Calculated properties

Within r²SCAN, Pt2TiGa in Pmmn is found to have a nearest-neighbour Pt–Ga distance of 2.71 angstrom and a nearest-neighbour Pt–Ti distance of 2.71 angstrom.
CeCrOS2 in C2/m was studied in r²SCAN, where its real part of the dielectric function at 633 nm equals 11 and its Im(ε) at 633 nm equals 4.3.
Within r2SCAN+rVV10, CuZn(110) in contact with BeAl2O4(100) is found to have a separation between the metal and substrate slabs of 1.84 angstrom.
Y2AlSi3 in Imm2 was studied in PBEsol, where its formation energy equals -0.63 eV/atom.
Within r2SCAN+rVV10, YAg3Te3 in R-3 is found to have a theoretical Eg^dir of 1.38 eV and a theoretical SOC-corrected band gap of 1.13 eV.
Within r²SCAN, a neutral vacancy on the Ag sublattice (VAg) in kesterite Ag2ZnSnS4 (Ag-rich) is found to have a defect formation enthalpy ΔHf of 1.02 eV.
Ni7GaP2 in I4/mmm was studied in r²SCAN, where its cell volume per atom equals 11.4 Å^3/atom.
Nb2V4O9 in P-3c1 (gap: HSE06, wavelength: 589, thickness: 30) was studied in r2SCAN+U with independent particles and HSE06's gap, at long wavelengths, where its independent-particle refractive index in the long-wavelength limit equals 2.80 and its Δn(ω→0) in the IPA equals 0.182.
Mg3SSe2 in Immm (+2% biaxial strain in the (001) plane) was studied in HSE06+BSE, where its 589 nm refractive index with excitonic contributions included equals 2.656.
Within HSE06, AgGaTe2 in R3m (remark: without LO-TO splitting) is found to have a highest optical phonon frequency at Γ of 236 cm^-1.
Ba3BeO3(O2) in Pmma was studied in r²SCAN, where its net magnetic moment μ equals 0.00 Bohr magnetons per atom.
Cs2ReO2Cl4 in I4/mmm was studied in r2SCAN+rVV10, where its energy above the ground-state hull equals 91 meV/atom, its cohesion energy equals 4.04 eV/atom, its ρ_calc equals 4.27 g/cm³ and its formation energy with SOC equals -1.751 eV/atom.
Within r²SCAN, CsYMo2O8 in P2/c is found to have an electron Fröhlich parameter αe of 7.17, a Fröhlich coupling constant α for holes of 7.59 and a mean longitudinal optical phonon energy of 40 meV.
Cu5Zn4Ga in P4/mmm was studied in r²SCAN, where its average net Bader charge per Cu atom equals -0.17 e, its average net Bader charge per Zn atom equals 0.18 e and its average net Bader charge per Ga atom equals 0.15 e.
Within r²SCAN, Zr2CrAl3 in P63/mmc is found to have an absorption cross section per particle volume (C_abs/V) for a small sphere immersed in water, 400 to 700 nm of 13 μm²/μm³ and an absorption cross section per particle volume (C_abs/V) for a small sphere immersed in water, 700 to 1350 nm of 4.0 μm²/μm³.
Ba3MgAg2 in P4/mmm was studied in r²SCAN, where its 11 component of the elastic stiffness tensor in Voigt notation equals 36.9 GPa, its 12 component of the elastic stiffness tensor in Voigt notation equals 13.7 GPa, its 13 component of the elastic stiffness tensor in Voigt notation equals 16.1 GPa, its 33 component of the elastic stiffness tensor in Voigt notation equals 32.5 GPa, its 44 component of the elastic stiffness tensor in Voigt notation equals 12.9 GPa and its 66 component of the elastic stiffness tensor in Voigt notation equals 13.3 GPa.
Within r²SCAN, TaFeZn in R-3m is found to have an occupation n_5d per Ta atom of 4.3, an EF-referenced center of mass of the occupied Ta 5d partial DOS of -2.14 eV, an occupation n_3d per Fe atom of 6.8, an EF-referenced center of mass of the occupied Fe 3d partial DOS of -2.62 eV, an occupation n_3d per Zn atom of 9.9 and an EF-referenced center of mass of the occupied Zn 3d partial DOS of -7.54 eV.
SrAs2S4 in P1 was studied in r2SCAN+rVV10, where its energy above the ground-state hull equals 63 meV/atom, its cohesion energy equals 3.70 eV/atom and its ρ_calc equals 3.41 g/cm³.
Within G0W0 with spin-orbit coupling, ZrPdSn in F-43m is found to have a theoretical energy gap of 0.63 eV.
BaLa2Co3O9 in P-1 was studied in r2SCAN+U, where its occupation n_3d per Co atom equals 6.8, its centre of gravity of the occupied Co 3d states with respect to the top of the valence band equals -4.50 eV, its occupation n_2p per O atom equals 5.0 and its centre of gravity of the occupied O 2p states with respect to the top of the valence band equals -2.48 eV.
C20H39N5O7 in P1 was studied in r2SCAN+rVV10, where its energy above the ground-state hull equals 129 meV/atom, its cohesion energy equals 4.41 eV/atom and its ρ_calc equals 1.35 g/cm³.
RbBaTaSe4 in P21/m was studied in r2SCAN+rVV10, where its formation energy equals -1.53 eV/atom.
Zr2Se3S in Pmn21 was studied in r2SCAN+rVV10, where its cell volume per atom equals 25.4 Å^3/atom.
NaTlPtO4 in Imma was studied in HSE06, where its theoretical energy gap equals 2.28 eV.